| formula | space group | method | isotropic shear modulus μ (Hill approximation) [GPa] | VRH-averaged elastic modulus E [GPa] | C11 [GPa] | C12 [GPa] | C13 [GPa] | C33 [GPa] |
|---|---|---|---|---|---|---|---|---|
| Pt2Ni5 | R-3m | EAM (force field) | 61.93 | 166.8 | 284.2 | 146.4 | 122.8 | 285.2 |